Simulation summary

At the r2SCAN level, O6PtSr2Ti (space group #14) shows an energy spacing of the two uppermost valence bands of 0.00 eV.